In$_{2}$Ga$_{4}$PSbAs$_{4}$ (Pm, No. 6) / DFT-PBE / unit cell volume 313.9 Å³ / number of formula units Z 1
KBa$_{7}$ (Im$\bar{3}$m, No. 229) / DFT-r2SCAN / unit cell volume (16 atoms) 1062 Å³ / volume per atom 66.38 Å³
Sn$_{2}$Si$_{2}$CGe$_{3}$ (Pmm2, No. 25) / DFT-PBEsol / volume of the conventional unit cell (Z = 1) 168.8 Å³
C$_{12}$H$_{11}$N$_{5}$O$_{2}$S (P$\bar{1}$, No. 2) / r2SCAN+rVV10 / conventional cell volume 629.3 Å³ / number of formula units Z 2 / volume per atom 10.15 Å³